Formula, System, Theory, E_ads of CO (HSE06) [eV]
double perovskite Ba2CaMoO6(110) slab, slab: large, the study of adsorption in HSE06 (starting from r2SCAN's structures), -0.23